Compound & Space group & Theory & Remark & Result \\
\hline
TmMn12 & I-4m2 & r2SCAN & - & states at Fermi level 0.34 per eV per atom; unenhanced Sommerfeld coefficient 10.5 mJ/(mol K²); density 6.73 g/cm³; net moment without 4f moments 0.00 μB per formula unit \\
amorphous Ca$_{80}$Al$_{20}$ alloy (at.%) & - & r2SCAN & a learned potential made the glass & states at Fermi level 0.93 per eV per atom; bare Sommerfeld coefficient 2.6 ×10⁻⁴ k_B/K per atom \\
amorphous Ni$_{61}$Ta$_6$Si$_{33}$ alloy (at.%) & - & r2SCAN & a learned potential made the glass; some cells are partly ordered & states at Fermi level 0.46 per eV per atom; bare Sommerfeld coefficient 1.3 ×10⁻⁴ k_B/K per atom \\
amorphous Ta$_{50}$Al$_{50}$ alloy (at.%) & - & r2SCAN & a learned potential made the glass; some cells are partly ordered & states at Fermi level 0.49 per eV per atom; bare Sommerfeld coefficient 1.4 ×10⁻⁴ k_B/K per atom \\
amorphous Ta38Ni26B22W14 & - & r2SCAN & a learned potential made the glass & states at Fermi level 0.60 per eV per atom; bare Sommerfeld coefficient 1.7 ×10⁻⁴ k_B/K per atom \\
amorphous Mo72Ni16Nb12 & - & r2SCAN & a learned potential made the glass; some cells are partly ordered & states at Fermi level 0.85 per eV per atom; bare Sommerfeld coefficient 2.4 ×10⁻⁴ k_B/K per atom \\
rhombohedral Ce$_3$LiNa$_4$O$_8$ & R$\bar{3}$m & r2SCAN+U & - & states at Fermi level 0.51 per eV per atom; unenhanced Sommerfeld coefficient 19.2 mJ/(mol K²); density 4.71 g/cm³ \\
monoclinic Sm$_5$CeN$_6$ & C2/m & r2SCAN & - & states at Fermi level 0.24 per eV per atom; unenhanced Sommerfeld coefficient 6.8 mJ/(mol K²); density 8.43 g/cm³ \\